DFT results

| Compound | Symmetry | Case | Theory | Defect formation energy of the +3 charge state for EF at the valence band edge [eV] | Defect formation energy of the +2 charge state for EF at the valence band edge [eV] | Defect formation energy of the +1 charge state for EF at the valence band edge [eV] | Defect formation energy of the 0 charge state for EF at the valence band edge [eV] | Defect formation energy of the -1 charge state for EF at the valence band edge [eV] |
|---|---|---|---|---|---|---|---|---|
| tetragonal Y₂Mo₃O₁₂ | P4̄2₁m, no. 113 | molybdenum antisite on the yttrium site, at the chemical potential limit most favorable to the defect | r2SCAN with HSE06 band edges | -4.60 | -3.38 | -1.39 | 2.36 | 7.16 |